DFT results

r2SCAN+rVV10 gives Ga2CrTe4 (space group #164) a barrier height for layer gliding of 2.41 meV/Å² and an interlayer slip barrier (harder-to-shear interface if there are two) of 2.41 meV/Å².
r2SCAN+rVV10 predicts that Sr9C28O6 (space group #149) has a barrier height for layer gliding of 0.85 meV/Å² and an interlayer slip barrier (harder-to-shear interface if there are two) of 0.85 meV/Å².